{"compound": "Ca₃Ru₄Ge₄", "space_group": "I4̄3m", "method": "r²SCAN", "absorption cross section per unit volume of a small sphere in water from 400 to 700 nm [μm²/μm³]": 19, "absorption cross section per unit volume of a small sphere in water from 700 to 1350 nm [μm²/μm³]": 7.1}
{"compound": "LaSc₂Mg", "space_group": "P4mm", "method": "r²SCAN", "absorption cross section per unit volume of a small sphere in water from 400 to 700 nm [μm²/μm³]": 22, "absorption cross section per unit volume of a small sphere in water from 700 to 1350 nm [μm²/μm³]": 4.9}
{"compound": "CuAg₂Zn₈", "space_group": "C2/m", "method": "r²SCAN", "absorption cross section per unit volume of a small sphere in water from 400 to 700 nm [μm²/μm³]": 9.7, "absorption cross section per unit volume of a small sphere in water from 700 to 1350 nm [μm²/μm³]": 2.2}
{"compound": "Ba₃Pt₄As₄", "space_group": "Immm", "method": "r²SCAN", "absorption cross section per unit volume of a small sphere in water from 400 to 700 nm [μm²/μm³]": 22, "absorption cross section per unit volume of a small sphere in water from 700 to 1350 nm [μm²/μm³]": 7.8}
{"compound": "La8PtSe4S3", "space_group": "R-3m", "method": "r²SCAN+rVV10", "absorption cross section per unit volume of a small sphere in water from 400 to 700 nm [μm²/μm³]": 24, "absorption cross section per unit volume of a small sphere in water from 700 to 1350 nm [μm²/μm³]": 13}
{"compound": "MgZr2Ag", "space_group": "P4mm", "method": "r²SCAN", "absorption cross section per unit volume of a small sphere in water from 400 to 700 nm [μm²/μm³]": 15, "absorption cross section per unit volume of a small sphere in water from 700 to 1350 nm [μm²/μm³]": 4.1}
{"compound": "Sc6Ge2BiSe3", "space_group": "C2/m", "method": "r²SCAN", "absorption cross section per unit volume of a small sphere in water from 400 to 700 nm [μm²/μm³]": 15, "absorption cross section per unit volume of a small sphere in water from 700 to 1350 nm [μm²/μm³]": 5.0}
{"compound": "Mg₆GaSi₂", "space_group": "Immm", "method": "r²SCAN", "absorption cross section per unit volume of a small sphere in water from 400 to 700 nm [μm²/μm³]": 10, "absorption cross section per unit volume of a small sphere in water from 700 to 1350 nm [μm²/μm³]": 3.6}
{"compound": "Zr₂IrAl", "space_group": "P2₁/m", "method": "r²SCAN", "absorption cross section per unit volume of a small sphere in water from 400 to 700 nm [μm²/μm³]": 14, "absorption cross section per unit volume of a small sphere in water from 700 to 1350 nm [μm²/μm³]": 4.7}
{"compound": "La₂NiGe", "space_group": "Pnma", "method": "r²SCAN", "absorption cross section per unit volume of a small sphere in water from 400 to 700 nm [μm²/μm³]": 16, "absorption cross section per unit volume of a small sphere in water from 700 to 1350 nm [μm²/μm³]": 5.1}
{"compound": "TiNbSi", "space_group": "Pnma", "method": "r²SCAN", "absorption cross section per unit volume of a small sphere in water from 400 to 700 nm [μm²/μm³]": 13, "absorption cross section per unit volume of a small sphere in water from 700 to 1350 nm [μm²/μm³]": 4.5}
{"compound": "Pd5Bi2Sb2", "space_group": "C2/m", "method": "r²SCAN", "absorption cross section per unit volume of a small sphere in water from 400 to 700 nm [μm²/μm³]": 16, "absorption cross section per unit volume of a small sphere in water from 700 to 1350 nm [μm²/μm³]": 4.4}
{"compound": "NiRh", "space_group": "C2/m", "method": "r²SCAN", "absorption cross section per unit volume of a small sphere in water from 400 to 700 nm [μm²/μm³]": 9.6, "absorption cross section per unit volume of a small sphere in water from 700 to 1350 nm [μm²/μm³]": 2.5}
{"compound": "ZrZnSb₂", "space_group": "Amm2", "method": "r²SCAN", "absorption cross section per unit volume of a small sphere in water from 400 to 700 nm [μm²/μm³]": 14, "absorption cross section per unit volume of a small sphere in water from 700 to 1350 nm [μm²/μm³]": 6.9}
{"compound": "ordered Mg₀.₅Zn₀.₅Au", "space_group": "Fm3̄m", "method": "r²SCAN", "absorption cross section per unit volume of a small sphere in water from 400 to 700 nm [μm²/μm³]": 9.0, "absorption cross section per unit volume of a small sphere in water from 700 to 1350 nm [μm²/μm³]": 2.4}
{"compound": "YRh₄Ag", "space_group": "F4̄3m", "method": "r²SCAN", "absorption cross section per unit volume of a small sphere in water from 400 to 700 nm [μm²/μm³]": 16, "absorption cross section per unit volume of a small sphere in water from 700 to 1350 nm [μm²/μm³]": 2.6}
{"compound": "Hf2CuAl3", "space_group": "R-3m", "method": "r²SCAN", "absorption cross section per unit volume of a small sphere in water from 400 to 700 nm [μm²/μm³]": 13, "absorption cross section per unit volume of a small sphere in water from 700 to 1350 nm [μm²/μm³]": 5.9}
{"compound": "TaRhPt₃", "space_group": "C2/c", "method": "r²SCAN", "absorption cross section per unit volume of a small sphere in water from 400 to 700 nm [μm²/μm³]": 9.2, "absorption cross section per unit volume of a small sphere in water from 700 to 1350 nm [μm²/μm³]": 4.1}
{"compound": "SmMo6S8", "space_group": "R-3", "method": "r²SCAN", "absorption cross section per unit volume of a small sphere in water from 400 to 700 nm [μm²/μm³]": 7.8, "absorption cross section per unit volume of a small sphere in water from 700 to 1350 nm [μm²/μm³]": 1.2}
{"compound": "GaBi", "space_group": "Fm3̄m", "method": "r²SCAN+rVV10", "absorption cross section per unit volume of a small sphere in water from 400 to 700 nm [μm²/μm³]": 4.4, "absorption cross section per unit volume of a small sphere in water from 700 to 1350 nm [μm²/μm³]": 1.2}
{"compound": "La₃Pd₂Sn₄", "space_group": "C2/m", "method": "r²SCAN", "absorption cross section per unit volume of a small sphere in water from 400 to 700 nm [μm²/μm³]": 16, "absorption cross section per unit volume of a small sphere in water from 700 to 1350 nm [μm²/μm³]": 6.5}
{"compound": "Mg₂Ag₅Zn₂", "space_group": "P6̄m2", "method": "r²SCAN", "absorption cross section per unit volume of a small sphere in water from 400 to 700 nm [μm²/μm³]": 18, "absorption cross section per unit volume of a small sphere in water from 700 to 1350 nm [μm²/μm³]": 2.8}
{"compound": "SrWMnP₂", "space_group": "I4̄m2", "method": "r²SCAN", "absorption cross section per unit volume of a small sphere in water from 400 to 700 nm [μm²/μm³]": 17, "absorption cross section per unit volume of a small sphere in water from 700 to 1350 nm [μm²/μm³]": 8.3}
{"compound": "Nd3Pt4", "space_group": "R-3", "method": "r²SCAN", "absorption cross section per unit volume of a small sphere in water from 400 to 700 nm [μm²/μm³]": 14, "absorption cross section per unit volume of a small sphere in water from 700 to 1350 nm [μm²/μm³]": 4.8}
{"compound": "Sr₂MgAl", "space_group": "Fm3̄m", "method": "r²SCAN", "absorption cross section per unit volume of a small sphere in water from 400 to 700 nm [μm²/μm³]": 27, "absorption cross section per unit volume of a small sphere in water from 700 to 1350 nm [μm²/μm³]": 8.0}
{"compound": "BaCaAuZn", "space_group": "Amm2", "method": "r²SCAN", "absorption cross section per unit volume of a small sphere in water from 400 to 700 nm [μm²/μm³]": 37, "absorption cross section per unit volume of a small sphere in water from 700 to 1350 nm [μm²/μm³]": 7.1}
{"compound": "LaGa₂Al₆", "space_group": "P4/mmm", "method": "r²SCAN", "absorption cross section per unit volume of a small sphere in water from 400 to 700 nm [μm²/μm³]": 7.1, "absorption cross section per unit volume of a small sphere in water from 700 to 1350 nm [μm²/μm³]": 2.4}
{"compound": "Pd₂PtAg₉", "space_group": "P4/mmm", "method": "r²SCAN", "absorption cross section per unit volume of a small sphere in water from 400 to 700 nm [μm²/μm³]": 26, "absorption cross section per unit volume of a small sphere in water from 700 to 1350 nm [μm²/μm³]": 5.3}
{"compound": "Pt₆SnSb", "space_group": "P4/mmm", "method": "r²SCAN", "absorption cross section per unit volume of a small sphere in water from 400 to 700 nm [μm²/μm³]": 8.4, "absorption cross section per unit volume of a small sphere in water from 700 to 1350 nm [μm²/μm³]": 2.7}
{"compound": "Cu8Zn2Ga", "space_group": "Immm", "method": "r²SCAN", "absorption cross section per unit volume of a small sphere in water from 400 to 700 nm [μm²/μm³]": 28, "absorption cross section per unit volume of a small sphere in water from 700 to 1350 nm [μm²/μm³]": 1.1}
{"compound": "Mg2Pt2Al", "space_group": "Immm", "method": "r²SCAN", "absorption cross section per unit volume of a small sphere in water from 400 to 700 nm [μm²/μm³]": 21, "absorption cross section per unit volume of a small sphere in water from 700 to 1350 nm [μm²/μm³]": 8.2}
{"compound": "LaNb₂Ga₄", "space_group": "I4/mmm", "method": "r²SCAN", "absorption cross section per unit volume of a small sphere in water from 400 to 700 nm [μm²/μm³]": 11, "absorption cross section per unit volume of a small sphere in water from 700 to 1350 nm [μm²/μm³]": 5.6}